DFT (r2SCAN) run on PdNiGeSi (space group Pmc2₁) finished: unit cell volume (Z = 2) = 112.3 Å³, volume per atom = 14.04 Å³
hybrid DFT (HSE06) run on CaTl2Br4 (space group C2/m) finished: unit cell volume (Z = 2) = 511.9 Å³
GFN1-xTB (tight binding) run on In₂AlP₃ (space group P3m1) finished: unit cell volume = 147.7 Å³, number of formula units Z = 1
DFT (r2SCAN) run on ThPo₂O₆ (space group Immm) finished: unit cell volume = 249.8 Å³, number of atoms in the cell = 18, volume per atom = 13.88 Å³
r²SCAN+U run on Ca₂NiMnCm₂O₈ (space group Cm) finished: unit cell volume (28 atoms) = 344.7 Å³
DFT-PBEsol run on HfZrS₃ (space group C2/m) finished: unit cell volume = 386.7 Å³, number of formula units Z = 4
DFT (r2SCAN) run on TaSbO₅ (space group P2₁/c) finished: unit cell volume = 331.0 Å³, number of atoms in the cell = 28
SevenNet-0 (machine-learned potential) run on YTiGe (space group P4/nmm) finished: unit cell volume (6 atoms) = 127.2 Å³
vdW-DF-cx run on Sr₄PBiSe (space group I4mm) finished: unit cell volume (Z = 2) = 511.6 Å³
DFT-PBE run on I-AuBr (space group I41/amd) finished: unit cell volume = 519.4 Å³, number of formula units Z = 8
optB86b-vdW run on SiTe2 (space group R-3m) finished: unit cell volume (hexagonal axes, 9 atoms) = 250.7 Å³, volume per atom = 27.85 Å³
DFT (r2SCAN) run on IrSbTe (space group Pmn21) finished: unit cell volume = 139.3 Å³, number of formula units Z = 2
DFT-PBEsol run on VRu₃ (space group I4/mmm) finished: unit cell volume = 106.1 Å³, number of formula units Z = 2
PET-OMat-S (machine-learned potential) run on Zr3HfO8 (space group R-3m) finished: unit cell volume (hexagonal axes, 36 atoms) = 399.4 Å³, volume per atom = 11.10 Å³
GFN1-xTB (tight binding) run on TaPd₇ (space group I4/mmm) finished: unit cell volume (Z = 2) = 242.7 Å³
WC run on Pb2NbSnO6 (space group I4/m) finished: unit cell volume = 279.9 Å³, number of formula units Z = 2, volume per atom = 13.99 Å³